First-principles data

## Co3O4(OH)2 in Pnma, No. 62
r2SCAN+U results
unit cell volume: 339.2 Å³
number of atoms in the cell: 44
volume per atom: 7.710 Å³

## LiAu2Ga intermetallic in Fm-3m, No. 225
r²SCAN results
unit-cell volume: 248.0 Å³
number of formula units Z: 4

## lead ruthenium hafnium oxide PbRu2HfO6 in P4/mmm, No. 123
PBEsol results
conventional cell volume (Z = 1): 115.3 Å³
volume per atom: 11.53 Å³

## rock salt ZnO in Fm-3m, No. 225
PBE results
conventional cell volume (Z = 4): 81.66 Å³

## AlB2P3 in Cmcm, No. 63
rev-vdW-DF2 results
unit cell volume: 422.6 Å³
number of formula units Z: 4

## cadmium mercury selenide CdHgSe2 in P4/mmm, No. 123
mBEEF results
cell volume (4 atoms): 93.96 Å³

## CrMoN2 in P63/mmc
r²SCAN results
unit-cell volume (Z = 2): 72.09 Å³

## GaBiO4 in P3121
PBE results
cell volume: 304.8 Å³
number of formula units Z: 3

## MoMn3Ge2C2 in P3m1, No. 156
SevenNet-l3i5 (machine-learned potential) results
unit cell volume: 93.20 Å³
number of atoms in the cell: 8
volume per atom: 11.65 Å³

## LiTaO3 in R-3c
HSE06 results
unit cell volume (hexagonal axes, 30 atoms): 317.2 Å³

## Bi2O2Se in I4/mmm
r²SCAN results
volume of the unit cell: 186.5 Å³
number of formula units Z: 2

## NbRh2B2 in P31
r²SCAN results
cell volume V: 169.8 Å³
number of formula units Z: 3

## Ca3Pd2O6 in C2/c
r²SCAN results
conventional cell volume (44 atoms): 554.8 Å³
volume per atom: 12.61 Å³

## TmZnSn intermetallic in P63/mmc, No. 194
PBEsol results
unit-cell volume: 131.2 Å³
number of atoms in the cell: 6

## rubidium lithium palladium fluoride RbLiPdF6 in P312, No. 149
r²SCAN results
unit cell volume: 145.6 Å³
number of atoms in the cell: 9

## calcium cadmium arsenide CaCd2As2 in P-3m1, No. 164
MS2 results
unit cell volume (5 atoms): 119.0 Å³